Computed values

Q: What does r2SCAN+rVV10 give for VMoNF5 (space group Pc)?
A: The density is 4.13 g/cm³, the energy above competing phases is 81 meV/atom and the cohesive energy is 5.03 eV/atom.

Q: What does DFT (PBEsol) give for RuNi (space group P4/mmm)?
A: The density is 11.12 g/cm³, the mean distance to the nearest neighbour is 2.564 Å, the lattice constant a is 2.565 Å, the lattice constant c is 3.626 Å and the mean distance from the Ni site to its 12 nearest neighbours is 2.564 Å.

Q: What does r2SCAN+rVV10 give for Y3GeC (space group Pm-3m)?
A: The density is 5.29 g/cm³, the energy above competing phases is 47 meV/atom, the cohesive energy is 5.64 eV/atom and the states at Fermi level is 0.43 per eV per atom.

Task: estimate the r2SCAN+U result for CoSbF6 (space group R-3).
Answer: density 4.25 g/cm³

Q: What does DFT (r2SCAN) give for Li2FeInO4 (space group Pmm2)?
A: The density is 4.43 g/cm³ and the cohesive energy is 4.56 eV/atom.

Q: What does r2SCAN+rVV10 give for CaSi2 (space group I41/amd)?
A: The density is 2.62 g/cm³, the energy above competing phases is 17 meV/atom, the cohesive energy is 4.38 eV/atom and the states at Fermi level is 0.25 per eV per atom.
Measurements on CaSi2 (I41/amd) find a density of 2.58 g/cm³ (α-ThSi2 type, high-pressure high-temperature synthesised form, X-ray diffraction).

Task: estimate the DFT (PBE) result for YFe4Si2 (space group Pnnm).
Answer: density 6.40 g/cm³, energy above competing phases 1 meV/atom, cohesive energy 5.19 eV/atom and states at Fermi level 0.74 per eV per atom

Task: estimate the DFT (r2SCAN) result for UCoB4 (space group Pbam).
Answer: density 9.76 g/cm³, energy above competing phases -27 meV/atom, cohesive energy 6.34 eV/atom and states at Fermi level 0.36 per eV per atom